DFT results

1. Hf5Ru4Ag (P4/mmm): DFT (r2SCAN) average Bader charge of Hf 1.54 e, average Bader charge of Ru -1.63 e, average Bader charge of Ag -1.18 e
2. tetragonal GdScV2O8 (I-4m2, no. 119): r2SCAN shifted to the HSE06 gap static refractive index n(0) 2.11, optical dielectric constant 4.43, real part of the complex refractive index at 589 nm 2.17, long-wavelength birefringence 0.173, Δn at 589 nm 0.189, Abbe no. 26
3. monoclinic ZrO2 (P21/c), Mg on Zr's site next to Si on Zr's site: DFT (r2SCAN) (remark: the host may rearrange around Mg_Zr–Si_Zr(0)) transition level ε(0/2−) measured from the VBM 0.86 eV
4. monoclinic Ti2W2C3 (C2/m, no. 12): DFT (r2SCAN) ρ × λ (worst axis) 21.2 ×10⁻¹⁶ Ω m²